MnCuSb2 in Amm2, no. 38 by r2SCAN -> optical reflectivity R at 450 nm 57 %, optical reflectivity R at 550 nm 62 %, optical reflectivity R at 633 nm 67 %, optical reflectivity R at 650 nm 67 %
LaMg6Si2 in P4/mmm by r2SCAN -> optical reflectivity R at 450 nm 65 %, optical reflectivity R at 550 nm 69 %, optical reflectivity R at 633 nm 66 %, optical reflectivity R at 650 nm 65 %
Sc6Au5Sn in Immm, no. 71 by r2SCAN -> optical reflectivity R at 450 nm 38 %, optical reflectivity R at 550 nm 37 %, optical reflectivity R at 633 nm 42 %, optical reflectivity R at 650 nm 43 %
La2MgPt2Zn3 in Cm, no. 8 by r2SCAN -> optical reflectivity R at 450 nm 55 %, optical reflectivity R at 550 nm 54 %, optical reflectivity R at 633 nm 53 %, optical reflectivity R at 650 nm 53 %
ZrGe2 in Fddd by r2SCAN -> optical reflectivity R at 450 nm 56 %, optical reflectivity R at 550 nm 54 %, optical reflectivity R at 633 nm 55 %, optical reflectivity R at 650 nm 55 %
YSc2HfN4 in P2/m by r2SCAN -> optical reflectivity R at 450 nm 21 %, optical reflectivity R at 550 nm 10 %, optical reflectivity R at 633 nm 1 %, optical reflectivity R at 650 nm 2 %
BaLaS2 in P63/mmc, no. 194 by r2SCAN+rVV10 -> optical reflectivity R at 450 nm 9 %, optical reflectivity R at 550 nm 10 %, optical reflectivity R at 633 nm 9 %, optical reflectivity R at 650 nm 7 %
ThSe in Pm-3m by r2SCAN -> optical reflectivity R at 450 nm 26 %, optical reflectivity R at 550 nm 38 %, optical reflectivity R at 633 nm 54 %, optical reflectivity R at 650 nm 53 %
BaPdGa3 in Cmcm, no. 63 by r2SCAN -> optical reflectivity R at 450 nm 41 %, optical reflectivity R at 550 nm 56 %, optical reflectivity R at 633 nm 62 %, optical reflectivity R at 650 nm 63 %
YMgZr in Pmmn by r2SCAN -> optical reflectivity R at 450 nm 61 %, optical reflectivity R at 550 nm 65 %, optical reflectivity R at 633 nm 65 %, optical reflectivity R at 650 nm 65 %
Pd6InSn in P4/mmm, no. 123 by r2SCAN -> optical reflectivity R at 450 nm 63 %, optical reflectivity R at 550 nm 66 %, optical reflectivity R at 633 nm 69 %, optical reflectivity R at 650 nm 69 %
LaMg2Au2Ge2 in R-3m by r2SCAN -> optical reflectivity R at 450 nm 51 %, optical reflectivity R at 550 nm 48 %, optical reflectivity R at 633 nm 48 %, optical reflectivity R at 650 nm 48 %
MgTi4Ni5 in P4/mmm, no. 123 by r2SCAN -> optical reflectivity R at 450 nm 50 %, optical reflectivity R at 550 nm 41 %, optical reflectivity R at 633 nm 34 %, optical reflectivity R at 650 nm 34 %
La3RhPd2InSn2 in Amm2, no. 38 by r2SCAN -> optical reflectivity R at 450 nm 46 %, optical reflectivity R at 550 nm 47 %, optical reflectivity R at 633 nm 49 %, optical reflectivity R at 650 nm 51 %
Y4MgCu5 in P4/mmm, no. 123 by r2SCAN -> optical reflectivity R at 450 nm 41 %, optical reflectivity R at 550 nm 50 %, optical reflectivity R at 633 nm 57 %, optical reflectivity R at 650 nm 58 %
La4GaSnO in Cmcm, no. 63 by r2SCAN -> optical reflectivity R at 450 nm 48 %, optical reflectivity R at 550 nm 47 %, optical reflectivity R at 633 nm 49 %, optical reflectivity R at 650 nm 49 %
Hf3Rh2Au3 in P-62m, no. 189 by r2SCAN -> optical reflectivity R at 450 nm 45 %, optical reflectivity R at 550 nm 44 %, optical reflectivity R at 633 nm 54 %, optical reflectivity R at 650 nm 54 %
Mg2Pd3P in R-3m, no. 166 by r2SCAN -> optical reflectivity R at 450 nm 50 %, optical reflectivity R at 550 nm 57 %, optical reflectivity R at 633 nm 61 %, optical reflectivity R at 650 nm 62 %
Ti2IrPt in P4/mmm by r2SCAN -> optical reflectivity R at 450 nm 53 %, optical reflectivity R at 550 nm 56 %, optical reflectivity R at 633 nm 59 %, optical reflectivity R at 650 nm 58 %
ScMgAuSn in Pmmm, no. 47 by r2SCAN -> optical reflectivity R at 450 nm 55 %, optical reflectivity R at 550 nm 55 %, optical reflectivity R at 633 nm 54 %, optical reflectivity R at 650 nm 54 %